DFT results

At the r2SCAN level, a slab model of the (010) surface of Ir2MnTe6 (about 8 Å thick (on the ordered crystal's own axes)) shows a magnetic moment of 0.33 μB/atom.
At the r2SCAN level, Co4RhAl5 (P4/mmm) (remark: metallic, and in good metals electrons carry most of the heat) shows a bulk over shear modulus of 1.51, a longitudinal sound speed of 7.31 km/s, a transverse sound speed of 4.33 km/s, a mean sound speed of 4.80 km/s, a Debye temperature of 628 K and a minimum lattice thermal conductivity of 1.7 W/(m K).
According to vdW-DF3-opt2, rhombohedral WCo3Si4 (R3, rhombohedral) has a density of states within about 0.2 eV of the Fermi level of 0.727 states/eV per atom.
According to r2SCAN, EuPtSbO6 (P-31c) has a volume of 13.3 Å³/atom.
At the r2SCAN level, tetragonal SrCoAgGe (P4/nmm, tetragonal) shows a magnetic moment of 0.00 μB/atom.
At the HSE06+SOC level, hexagonal LaTeF (P6_3/mmc, hexagonal) shows a undoped Seebeck coefficient with scattering by density of states (900 K) of -611 μV/K.
According to r2SCAN, AgGa3Sn (P21/m) has a states at the Fermi level per eV per atom of its element (Ag 4d) of 0.071, a states at the Fermi level per eV per atom of its element (Ga 4s) of 0.074, a states at the Fermi level per eV per atom of its element (Ga 4p) of 0.35, a states at the Fermi level per eV per atom of its element (Sn 5s) of 0.086 and a states at the Fermi level per eV per atom of its element (Sn 5p) of 0.46.
At the r2SCAN level, tetragonal Ta4FeCo (I422, tetragonal) (+4.5% shear strain between [110] and [001]) shows a lowest optical phonon at the zone centre (negative if imaginary) of 86.32 cm⁻¹.
According to r2SCAN, hexagonal BaIr3Ga2 (P6/mmm, hexagonal) has a colour CIELAB (L*) of 82, a colour CIELAB (a*) of 2, a colour CIELAB (b*) of 9 and a colour CIELAB (C*) of 9.
According to r2SCAN, monoclinic K4TcO4 (C2/m, monoclinic) has a Neel temperature of 1.5 K, a mean field temperature of 2.5 K, a Curie Weiss temperature of -2.3 K, a magnon bandwidth of 1.3 meV, a fastest magnon speed of 1.1 km/s and a slowest magnon speed of 0.26 km/s.
According to r2SCAN, a (110)-oriented cubic TaVRe2 surface (Fm-3m, cubic) has a work function of 4.83 eV.
According to B3LYP, triclinic Bi2Si2O7 (P-1, triclinic) (no spin) has a calculated least direct gap of 5.18 eV and a density of 6.17 g/cm³.
At the r2SCAN+rVV10 level, CaYAgTeSe2 (Cmcm) shows an electrons per atom (filled shells, Ag 4d) of 9.8, a band centre from the valence band top (filled shells, Ag 4d) of -4.67 eV, an electrons per atom (filled shells, Y 4d) of 1.9, an electrons per atom (filled shells, Te 5s) of 1.8, a band centre from the valence band top (filled shells, Te 5s) of -11.14 eV and an electrons per atom (filled shells, Te 5p) of 4.9.
At the GW (G₀W₀@r2SCAN) level, neutral In_Ga (site 2 of 2) in monoclinic InGa2P3 (C2, monoclinic) (36-atom cell) (remark: doubtful: the k-mesh, or the interpolation on it, may be too coarse) shows a calculated widest gap near the Fermi level of 1.928 eV and a calculated gap between filled and empty levels of 1.928 eV.
According to r2SCAN, TaGaB (Cmcm) has a bulk modulus of 202 GPa.
At the r2SCAN+U level, orthorhombic CuAl2Si2O7F2 (Pnma, orthorhombic) shows a largest spin moment within a sphere of 0.74 μB and a best other order less best altermagnet of 0.0 meV per magnetic atom.
According to PBEsol, hexagonal Hf3Si5 (P-62m, hexagonal) has a lowest optical phonon at the zone centre (negative if imaginary) of 89.92 cm⁻¹.
At the a dielectric-dependent hybrid+SOC level, PbTiO3/SrSn0.5Ti0.5O3 on SrTiO3(001) shows a hole barrier from the first layer into the second of 1.518 eV, a calculated first layer's gap of 2.410 eV and a calculated second layer's gap of 5.305 eV.
At the HSE06 level, Ir2MoSi (P4/mmm) shows a calculated band gap of 0.00 eV.
According to r2SCAN, tetragonal ordered MgSe0.5S0.5 (P-4m2, tetragonal) has a hydrostatic bulk modulus of 54.5 GPa.
According to r2SCAN, tetragonal Cu4Au (I4/m, tetragonal) has a mean interband ε2 from 800 to 2500 nm of 12.
According to PBEsol, orthorhombic Pd2PtAl6 (Immm, orthorhombic) has a volume of 17.0 Å³/atom.
According to r2SCAN, trigonal ordered Ba0.75Sr0.25Mg2 (P3m1, trigonal) has a shear modulus of 14.7 GPa, a Young's modulus of 36.4 GPa, a Poisson ratio of 0.24, a density of 2.88 g/cm³, a hydrostatic bulk modulus of 23.5 GPa and a universal anisotropy index of 0.16.
As measured, Au (Fm-3m) has a band gap of 0 eV (a metal, no gap). At the r2SCAN level, cubic Au (Fm-3m, cubic) shows a calculated band gap with spin-orbit coupling of 0.00 eV.